We ran DFT (r2SCAN) on Y4IrZn3 in P4/mmm and found that its (ρλ)_max (worst transport axis) is 19.8 ×10⁻¹⁶ Ω m².
When BaIrCu2 in R3m is calculated with DFT (r2SCAN), the principal component of the electric field gradient at the barium site is -14.5 ×10²¹ V/m², the Ba-site field-gradient asymmetry parameter is 0.00, the Ba NQCC (absolute value) is 82.6 MHz and the highest pure quadrupole resonance frequency of barium is 41.3 MHz.
When the (100) surface of Cr2TeO6 in P42/mnm (top layer 3 O, then Cr2Te) is calculated with r²SCAN+U, the E − E_VBM of occupied surface states is 0.68 eV and the average surface stress (f_xx + f_yy)/2 (positive in tension) is 1.2 N/m.
When La3RuPd2 in P4/mmm is calculated with DFT (r2SCAN), the abs. cross section per particle volume (small sphere in water, 400–700 nm) is 16 μm²/μm³ and the abs. cross section per particle volume (small sphere in water, 700–1350 nm) is 5.5 μm²/μm³.
When La4Bi2PTe in P2/m is calculated with r²SCAN+rVV10, the abs. cross section per particle volume (small sphere in water, 400–700 nm) is 10 μm²/μm³ and the abs. cross section per particle volume (small sphere in water, 700–1350 nm) is 4.2 μm²/μm³.
When Cs2Ag2HfS4 in C222 is calculated with evGW@r²SCAN, the calculated minimum direct energy gap is 4.289 eV.
We ran r²SCAN+SOC on ZrCuGeSi in P4/nmm and found that its cell volume per atom is 16.0 Å³ per atom.
When PtAl5 in P-3m1 is calculated with DFT (r2SCAN), the electronic density of states near the Fermi level (within about 0.2 eV) is 0.358 states/eV per atom.
We ran DFT (r2SCAN) on Sr13Ni2 in P-1 (remark: metallic, and in good metals electrons carry most of the heat) and found that its bulk-to-shear modulus ratio is 1.64, its longitudinal sound velocity v_L is 2.95 km/s, its v_t is 1.71 km/s, its Debye sound velocity v_D is 1.90 km/s, its characteristic Debye temperature Θ is 155 K and its lower limit of lattice thermal conductivity is 0.27 W/mK.
We ran DFT (r2SCAN) on Li2SrSbH in Cmcm and found that its ΔE(VB1–VB2) is 0.15 eV.
When the (010) surface of Pd5In3 in Pbam (top layer Pd, then In and, on the other side, top layer PdIn, then Pd) is calculated with DFT (r2SCAN), the average surface energy is 1.28 J/m^2 and the isotropic part of the mean tensile surface stress is 2.4 N/m.
When Lu5BiSe4 in Immm is calculated with DFT (r2SCAN), the Debye temperature (elastic) is 215.4 K.